{"compound": "Rb2SmTmO4", "space_group": "No. 10", "method": "r²SCAN", "unit-cell volume [Å³]": 138.1, "number of atoms in the cell": 8, "volume per atom [Å³]": 17.26}
{"compound": "AgAuCuZn", "space_group": "Pmmm", "method": "rMS-RPBEl", "unit cell volume [Å³]": 59.61, "number of atoms in the cell": 4}
{"compound": "Mg3HgS4", "space_group": "No. 215", "method": "HSE06", "unit cell volume [Å³]": 187.4, "number of atoms in the cell": 8}
{"compound": "Lu2Mo2C3", "space_group": "C2/m", "method": "r²SCAN", "unit cell volume [Å³]": 197.5, "number of atoms in the cell": 14, "volume per atom [Å³]": 14.11}
{"compound": "Sr2ZnWO6", "space_group": "P21/c", "method": "PBEsol", "cell volume V (20 atoms) [Å³]": 248.9}
{"compound": "Au2CuTiTe4", "space_group": "No. 121", "method": "r2SCAN+SOC", "cell volume [Å³]": 463.8, "number of atoms in the cell": 16, "volume per atom [Å³]": 28.99}
{"compound": "Fe6CoPtNi4", "space_group": "No. 38", "method": "PBEsol", "unit cell volume (24 atoms) [Å³]": 270.8}
{"compound": "TiTa3Si2C6", "space_group": "No. 156", "method": "PBEsol", "unit cell volume (12 atoms) [Å³]": 151.1}
{"compound": "LiNbO3", "space_group": "No. 159", "method": "HSE06", "volume of the unit cell [Å³]": 210.8, "number of formula units Z": 4}
{"compound": "La2ZrN2Te2", "space_group": "I4/mmm", "method": "r²SCAN", "unit cell volume [Å³]": 321.7, "number of atoms in the cell": 14, "volume per atom [Å³]": 22.98}
{"compound": "Y3Cu2Au", "space_group": "No. 123", "method": "r²SCAN", "conventional cell volume (6 atoms) [Å³]": 129.4, "volume per atom [Å³]": 21.57}
{"compound": "VSn4S10", "space_group": "No. 12", "method": "PBE+D3(BJ)", "unit cell volume (30 atoms) [Å³]": 646.3}
{"compound": "LaNi2BiSb", "space_group": "No. 129", "method": "MACE-MPA-0 (machine-learned potential)", "unit cell volume [Å³]": 215.8, "number of formula units Z": 2}
{"compound": "ZrTe3", "space_group": "No. 59", "method": "r2SCAN+D4", "conventional cell volume (8 atoms) [Å³]": 242.3}
{"compound": "MgPtGa3", "space_group": "No. 107", "method": "AM05", "volume of the unit cell (10 atoms) [Å³]": 174.8}
{"compound": "ICl", "space_group": "P21/c", "method": "LDA", "conventional cell volume (Z = 8) [Å³]": 470.3}